Within r2SCAN meta-GGA, a neutral Sc monovacancy in calcite-type ScBO₃ (scandium chemical potential at its upper limit) is found to have a defect formation energy of 15.57 eV.
YNpAs2 (space group P4/mmm) was studied in r2SCAN meta-GGA, where its net spin moment equals 0.00 μ_B/atom.
monoclinic NaTlCe₂Te₄ (sodium thallium cerium telluride) (space group P2/m) was studied in r²SCAN+rVV10, where its splitting between the top valence band and the next same-spin band equals 0.16 eV and its energy separation between the spin-up and spin-down valence-band maxima equals 0.21 eV.
Within r²SCAN+U+rVV10, monoclinic MnInO₅As (space group C2/c) is found to have a volume of 13.0 A^3/atom.
Within r2SCAN meta-GGA, CeRu4P12 (space group Im-3) is found to have an average self-force constant of Ce of 74 N/m, an average self-force constant of Ru of 323 N/m and an average self-force constant of P of 212 N/m.
trigonal CeMgInCl₆ (cerium magnesium indium chloride) (space group P-31c) was studied in HSE06 hybrid DFT, where its highest Ce on-site moment magnitude within atom-centered spheres equals 0.98 μ_B.
triclinic C₁₂H₁₅NO₄ (space group P-1) was studied in r²SCAN+rVV10, where its calculated min. direct gap equals 1.65 eV.
tetragonal Fe₂Mn₂Cr₂GeSi (space group P-4m2) was studied in r2SCAN meta-GGA, where its volume-normalised absorption cross-section of a small spherical particle in water over 400–700 nm equals 13 μm²/μm³ and its volume-normalised absorption cross-section of a small spherical particle in water over 700–1350 nm equals 3.3 μm²/μm³.
BaCaP4O12 (space group P21/c) was studied in r2SCAN meta-GGA, where its m*h,b equals 16 m_e.
Within r2SCAN meta-GGA, monoclinic UCd₂O₅ (uranium cadmium oxide) (space group C2/c) ((001) plane strained biaxially by +3%) is found to have a lattice constant a of 12.00 Å, a c-axis length of 7.870 Å, a ρ of 7.602 g/cm^3, a mean nearest-neighbour (NN) spacing of 2.100 Å, a shortest bond length from Cd to its first coordination sphere of 2.200 Å and a relative change in the (001) interplanar spacing of -4.556 %.
rhombohedral Cd₄SSe₃ (space group R3m) was studied in DFT (PBEsol) (remark: without LO-TO splitting), where its highest-frequency Γ mode without LO–TO splitting equals 272 1/cm.
Within r²SCAN+rVV10, C10H4Cl6N2 (space group C2/c) is found to have a CBM effective mass of 10.00 m_e.
rhombohedral HgCdS₂ (mercury cadmium sulfide) (space group R3m) was studied in HSE06 + spin-orbit coupling, where its intrinsic thermopower at 600 K with a scattering rate proportional to the density of states equals -899 μV K⁻¹ and its intrinsic thermopower at 900 K with a scattering rate proportional to the density of states equals -587 μV K⁻¹.
Within HSE06+SOC, cubic NaBaIrH₆ (sodium barium iridium hydride) (space group F-43m) is found to have a calculated widest band gap in the vicinity of the Fermi level of 4.197 eV and a calculated gap between the highest occupied and lowest unoccupied levels of 4.197 eV.
Within HSE06 hybrid DFT, a Dy substitutional on Zn in monoclinic Mg₅ZnO₆ (magnesium zinc oxide) (space group C2/m) (remark: 4f levels left out) is found to have a (+/0) donor level above the valence band of 5.46 eV and a (+/0) donor level below the conduction band of 0.04 eV.
rhombohedral intermetallic CaRh₂PdGa₄ (space group R-3m) was studied in r2SCAN meta-GGA, where its Vzz(Ca) equals 0.48 ×10²¹ V/m², its asymmetry parameter of the electric field gradient at Ca equals 0.00, its magnitude of e²qQ/h at the Ca site equals 0.473 MHz, its highest pure quadrupole resonance frequency of calcium equals 0.101 MHz, its Vzz(Rh) equals -0.63 ×10²¹ V/m² and its asymmetry parameter of the electric field gradient at Rh equals 0.00.
Within r2SCAN meta-GGA, monoclinic intermetallic LaCuZn₁₁ (space group C2/m) is found to have a bulk modulus K of 92 GPa.
Within r²SCAN with HSE06 band edges, a N substitutional on O in hexagonal BiTa₇O₁₉ (bismuth tantalum oxide) (space group P-6c2) (12l site at (0.1, 0.38, 0.06)) (remark: further charges may be stable) is found to have an E_ZPL (electron capture, initial charge 0) of 2.98 eV, a relaxation energy E_rel (electron capture, initial charge 0) of 1.13 eV, a mean phonon energy Eph for capture of an electron by the 0 charge state of 55 meV, a Huang–Rhys factor S (lower bound, electron capture, q = 0) of 20.6, a classical NMP barrier (e⁻ capture, initial charge state 0) of 0.76 eV and a PL band maximum ħω_max for radiative capture of a CBM electron in charge state 0 of 1.85 eV.
TeCl4 (space group C2/c) was studied in revPBE (remark: it relaxed far from the starting structure), where its lattice constant a equals 20.402 Å, its cell parameter along the b axis equals 11.740 Å, its c-axis length equals 19.608 Å and its beta equals 111.46 deg.
Within r²SCAN+rVV10 with HSE06 band edges, monolayer BiOBr on Co(0001) (remark: this method failed a lab check: a barrier's change between two contacts, against spectra) is found to have a p-type SBH of 3.52 eV.
Within r2SCAN meta-GGA, verneite (Al₂Ca₃Na₂F₁₄) is found to have a total (electronic + ionic) dielectric constant of 7.0.
Within r²SCAN+rVV10, C6H8Cl2CuN4 (space group P-1) is found to have a convex hull distance ΔE_hull of 262 meV per atom, an atomisation energy per atom of 4.47 eV/atom and a ρ of 2.07 g/cm^3.
Electrons in Tm2O2S (space group P-3m1) was studied in r²SCAN + spin-orbit coupling, where its peak relaxation-time-normalized power factor at 300 K with S at least 100 μV K⁻¹ in absolute value equals 7.2 ×10¹⁰ W/(m K² s).
Within r²SCAN+rVV10, orthorhombic SrCaZnAs₂ (strontium calcium zinc arsenide) (space group Cmc2₁) is found to have an energy spacing of the two uppermost valence bands of 0.00 eV.
Within r2SCAN meta-GGA, HfZn3 (space group R-3m) is found to have a 5d orbital population per Hf atom (occupied states) of 4.1, a centroid of the occupied Hf 5d PDOS (EF = 0) of -2.01 eV, a 3d orbital population per Zn atom (occupied states) of 9.9 and a centroid of the occupied Zn 3d PDOS (EF = 0) of -7.39 eV.
Within r²SCAN+rVV10, tetragonal InSn₃Te₄ (indium tin telluride) (space group P4/mmm) is found to have an E_form of -0.30 eV/atom.
a C40 VSi₂(10-11) slab (outermost layer a half-occupied layer of Si, subsurface Si) was studied in r2SCAN meta-GGA, where its average surface stress (fxx + fyy)/2 (positive in tension) equals 2.5 N/m.
Conduction electrons in skutterudite IrP₃ was studied in HSE06 + spin-orbit coupling, where its S at carrier concentration 1e+18 cm⁻³ and T = 600 K equals -711 μV K⁻¹, its S at carrier concentration 1e+19 cm⁻³ and T = 600 K equals -519 μV K⁻¹, its S at carrier concentration 1e+20 cm⁻³ and T = 600 K equals -322 μV K⁻¹ and its S at carrier concentration 1e+21 cm⁻³ and T = 600 K equals -135 μV K⁻¹.
Within DFT (PBEsol), rhombohedral ScFeO₃ (scandium iron oxide) (space group R-3c) (remark: doubtful; without LO-TO splitting) is found to have a highest-frequency Γ mode without LO–TO splitting of 667 1/cm.
tetragonal CaB₂C (space group P4₂/mbc) was studied in r2SCAN meta-GGA, where its R at λ = 450 nm equals 25 %, its R at λ = 550 nm equals 26 %, its R at λ = 633 nm equals 31 % and its R at λ = 650 nm equals 35 %.
Ba2Ag5GaAl4 (space group Amm2) was studied in r2SCAN meta-GGA, where its hyperbolic bandwidth equals 0.00 eV and its ⟨ε2^inter⟩ (800–2500 nm) equals 34.
Within r²SCAN+rVV10 with dielectric-dependent hybrid r²SCAN band edges, copper indium telluride (110) grown on cubic cadmium selenide (110) is found to have a valence band offset of CuInTe₂ with respect to CdSe of 1.35 eV.